Calculated properties

## AgCu3P8 (P2_1/c)
DFT-PBEsol results
density: 4.66 g/cc
E_compound − E_competing phases: 11 meV/atom

## PtFeLiO4 (Imma)
r2SCAN+U results
maximum integrated spin magnetization within an atomic sphere: 4.01 μB
energy change from the most favourable altermagnetic order to the most favourable competing order: -28 meV per magnetic atom

## Ag2Ga2Te3Se (C2)
HSE06 with spin–orbit coupling results
intrinsic carrier concentration n_i at T = 600 K: 1.7e+14 per cm³
intrinsic carrier concentration n_i at T = 900 K: 1.4e+16 per cm³

## AlCu4Ca2Si3 (P-4m2)
DFT-r2SCAN results
C11: 181 GPa
C12: 31.9 GPa
C13: 73.9 GPa
C33: 154 GPa
C44: 61.1 GPa
C66: 49.9 GPa

## VSnO4 (I4_1md)
r2SCAN+U results
percentage change in lattice constant a for a volume change of 1%: 0.39
per cent change in c-axis length for a unit-cell volume change of 1 per cent: 0.21

## wurtzite gallium nitride (P6_3mc), Mg_Ga–Cd_Ga
DFT-r2SCAN results
E_rel (lowest found at r = 4.5 Å, q = -2, zero at the nearest pair): -0.21 eV

## Zn2AgPd6 (Fmmm)
DFT-r2SCAN results
electronic DOS at the Fermi energy: 0.42 per eV per atom

## InAuSb (P3m1)
r2SCAN+rVV10 results
absorptive part of the interband relative permittivity at 0.5 eV: 50
absorptive part of the interband relative permittivity at 0.75 eV: 43
absorptive part of the interband relative permittivity at 1 eV: 38
absorptive part of the interband relative permittivity at 1.25 eV: 39
absorptive part of the interband relative permittivity at 1.5 eV: 37
absorptive part of the interband relative permittivity at 2 eV: 24

## Al4Pt2Li (R-3m)
DFT-r2SCAN results
volume: 15.3 Å³/atom

## HgCu2SiTe2S2 (C2)
DFT-r2SCAN results
C46: 0.7 GPa

## green phase Y211, at T = 300 K
DFT-r2SCAN results
a-axis κ_ph within one 100 nm crystallite: 2.5 W/m-K
intragrain lattice thermal conductivity along b for a grain size of 100 nm: 3.5 W/m-K
lattice thermal conductivity along the c axis within a single 100 nm grain: 2.3 W/m-K

## CoSrTeO5 (C2/c)
r2SCAN+U results
remark: has imaginary modes
largest imaginary phonon frequency: -18 cm^-1
maximum phonon wavenumber: 786 cm^-1

## palladium silicide (10-10)/magnesium hydride (100) interface
r2SCAN+rVV10 results
remark: this method failed a lab check: work of separation
work of separation: 1.56 J/m^2

## Ag3IrMg4 (P4/mmm)
DFT-r2SCAN results
electronic DOS at the Fermi energy: 0.26 per eV per atom

## CrFeGeSe4 (P4_122)
DFT-HSE06 results
calculated band-gap energy: 0.00 eV

## Cs2PdH4 (P42/mnm)
DFT-HSE06 results
calculated band-gap energy: 4.20 eV

## Au4Ca2Sr (Immm)
DFT-r2SCAN results
intraband plasma frequency: 4.10 eV
root mean square (RMS) electron velocity on the Fermi surface: 6.40 ×10⁵ m/s
interconnect figure of merit ρλ: 20.6 ×10⁻¹⁶ Ω m²
lowest Drude plasma frequency: 3.74 eV
largest intraband plasma frequency: 4.62 eV
electrical resistivity times electron mean free path (ρ·λ) for transport along the best axis: 16.6 ×10⁻¹⁶ Ω m²

## CmNi2 (Fd-3m)
optPBE-vdW results
remark: not the ground state
average DOS within approximately ±0.2 eV of the Fermi level: 0.434 states/eV per atom
degree of spin polarisation around E_F: -2.37 %
maximum atom-resolved spin moment: 6.633 μB

## SnGaPt4 (P4/mmm)
WC results
heat of formation: -0.38 eV atom⁻¹

## CdGeSbP (Cc)
r2SCAN+rVV10 results
calculated band-gap energy: 0.43 eV

## ZrAsSe (Immm)
DFT-r2SCAN results
intensity reflection coefficient at 450 nm: 41 %
intensity reflection coefficient at 550 nm: 44 %
intensity reflection coefficient at 633 nm: 45 %
intensity reflection coefficient at 650 nm: 45 %

## arsenic oxytrifluoride (P1)
r2SCAN+rVV10 and r2SCAN results
frequency ω of the strongest infrared-active mode: 841 cm^-1
intensity of the strongest IR band: 341 km/mol
total infrared absorption intensity: 1419 km/mol
highest polar LO phonon frequency: 942 cm^-1

## In2Se3-oct/gallium selenide vdW heterojunction
r2SCAN+rVV10 with HSE06 band edges results
remark: this method failed a lab check: barrier for holes
valence band offset (bottom layer relative to the top layer): 0.440 eV

## BaNaBO3 (C2/m), holes in the valence band
r2SCAN with spin–orbit coupling results
remark: The holes are so heavy that they may hop rather than move in bands, which the calculation assumes
thermoelectric power (TEP) at 900 K with doping of 1e+18 per cubic centimetre: 840 uV/K
thermoelectric power (TEP) at 900 K with doping of 1e+19 per cubic centimetre: 642 uV/K
thermoelectric power (TEP) at 900 K with doping of 1e+20 per cubic centimetre: 444 uV/K
thermoelectric power (TEP) at 900 K with doping of 1e+21 per cubic centimetre: 246 uV/K